| compound | symmetry | case | method | remark | result |
|---|---|---|---|---|---|
| tetragonal Ce₂PtIn₈ intermetallic | P4/mmm | - | DFT (r2SCAN) | - | mean Bader charge (Ce) 1.21 e; mean Bader charge (Pt) -1.34 e; mean Bader charge (In) -0.14 e |
| trigonal IrAgSbO₆ | P3̄1c | (101̄0) slab, terminated by Sb (out of IrSb), with a half-occupied layer of O, a half-occupied layer of O, Ir (out of IrSb) and Ag₂O₄ beneath | DFT (r2SCAN) | - | work function 5.64 eV |
| ScRhP | Pnma | - | r2SCAN+rVV10 | - | ratio of the second-greatest to the greatest of the three principal plasma energies 0.98; share of sunlight that a flat surface absorbs 52 %; transmittance of daylight through a film 10 nm thick 27 %; plasmonic quality −ε1/ε2 at 633 nm 0.00; reflectance at 633 nm 48 %; contrast of the reflectance between polarisations at 633 nm 3 points |
| tetragonal ordered Sr₁.₅Ca₀.₅Zn | P4/mmm | - | DFT (LDA) | - | formation energy -0.11 eV per atom |
| triclinic yttrium lutetium boride (YLuB₂) | P1̄ | - | WC | - | density of states within about 0.4 eV of the Fermi level 0.631 states/eV per atom |
| orthorhombic RhPt₆Ga intermetallic | Fmmm | - | DFT (r2SCAN) | - | mean Bader basin volume (Rh) 13.8 Å³; mean Bader basin volume (Pt) 15.9 Å³; mean Bader basin volume (Ga) 10.4 Å³ |
| tetragonal Eu₄AsSe₃ | I4/mmm | - | r2SCAN+rVV10 | - | band centre from the Fermi level (filled shells, As 4p) -1.51 eV; electrons per atom (filled shells, Se 4p) 4.6; band centre from the Fermi level (filled shells, Se 4p) -3.21 eV |
| trigonal ordered Mg₀.₅Cd₀.₅S | P3m1 | - | DFT (r2SCAN) | - | r2SCAN gap without the coupling 2.25 eV |
| monoclinic Zn₂In₂Ga₃ intermetallic | C2/m | - | DFT (r2SCAN) | - | formation energy 0.09 eV per atom |
| KWO3 | P63/mmc | (10-11) surface | DFT (r2SCAN) | - | surface energy 1.02 J/m² |
| a-La₀.₁₈₁₈Si₀.₁₈₁₈O₀.₆₃₆₄ | - | P replacing La | hybrid DFT (HSE06) | this method failed its lab check; a learned potential made the glass | standard deviation over sites of the transition level above valence band (+2/+1) 0.39 eV; standard deviation over sites of the transition level above valence band (+1/0) 0.39 eV; standard deviation over sites of the transition level above valence band (0/-1) 0.44 eV; standard deviation over sites of the transition level above valence band (+2/0) 0.32 eV |
| BaCaSi | Pnma | - | DFT (r2SCAN) | - | density 3.45 g/cm³; energy above competing phases -39 meV/atom; cohesive energy 3.47 eV/atom |
| cubic lanthanum platinum antimonide (LaPtSb) | F4̄3m | temperature: 300 | Boltzmann equation in PET-MAD, on a structure that the potential relaxed and DFT didn't | - | mean width of the phonons, as a share of their frequency, at 300 K by the Boltzmann equation in a learned potential 19.79 % |
| tetragonal europium ruthenium phosphide (EuRu₂P₂) | I4/mmm | 99Ru Mössbauer effect | DFT (r2SCAN) | - | isomer shift against Ru metal (Ru) -0.41 mm/s; quadrupole coupling (Ru) 0.35 mm/s; field gradient Vzz (Ru) 4.56 ×10²¹ V/m²; field gradient's asymmetry (Ru) 0.00 |
| trigonal barium scandium titanium oxide (Ba₃ScTi₂O₉) | P3̄m1 | - | DFT (r2SCAN) | - | unscreened plasma energy of free electrons 1.43 eV; least unscreened plasma energy over polarisations 1.07 eV; lowest plasmon 0.92 eV; width of clear window above plasmon 2.47 eV; sunlight absorbed by an opaque piece 84 %; daylight through a 10 nm film 93 % |
| tetragonal silver copper niobium selenide (AgCu₂NbSe₄) | P4̄2m | vacant Se site | DD-RSH-CAM | - | transition level above valence band (+1/0) 0.44 eV; transition level below conduction band (+1/0) 2.03 eV; transition level above valence band (0/-1) 2.24 eV; transition level below conduction band (0/-1) 0.23 eV |